## ScAg$_{3}$ intermetallic [Pm$\bar{3}$m]
r2SCAN results
calculated band gap: 0.0 eV

## K$_{2}$MnOF$_{4}$ [P4/mmm]
r²SCAN+U results
density: 2.98 g/cc
signed distance to the hull of all other phases (positive above): 17 meV atom⁻¹

## lithium uranium oxide (Li$_{3}$UO$_{4}$) [C2/m]
r²SCAN+U results
density: 6.06 g/cc
signed distance to the hull of all other phases (positive above): 57 meV atom⁻¹

## Ca3ZnO4 [Pm-3m]
PBE results
mean atomic volume: 13 Å³ per atom